Computed values

Compound & Space group & Theory & Result & experiment \\
\hline
C10H12N6O2 & P21/c & HSE06 & computed E_g^dir 4.76 eV; computed SOC-corrected band gap 4.36 eV & - \\
triclinic Li2CaCeBr8 & #2 & HSE06 & computed E_g^dir 2.28 eV; computed SOC-corrected band gap 2.07 eV; computed minimum vertical band gap in the presence of SOC 2.11 eV & - \\
triclinic C13H13ClCuN2O3 & #2 & HSE06 & computed E_g^dir 3.23 eV & - \\
orthorhombic La2S3 & #62 & HSE06 & computed E_g^dir 1.76 eV; computed SOC-corrected band gap 1.72 eV & La2S3 (phase not stated): band gap = 2.91 eV; La2S3 (γ, Th3P4-defect structure, I-43d): optical gap = 2.9 eV \\
tetragonal Li2Tl2SnTe4 & #132 & HSE06 & computed E_g^dir 1.06 eV; computed SOC-corrected band gap 0.69 eV & - \\
monoclinic Rb2Na3InBr6 & #12 & HSE06 & computed E_g^dir 3.90 eV; computed SOC-corrected band gap 3.63 eV & - \\
tetragonal K2BaPuF8 & #119 & HSE06 & computed E_g^dir 3.95 eV & - \\
orthorhombic KNb3O8 & #63 & revPBE+D3 & computed E_g^dir 2.82 eV & - \\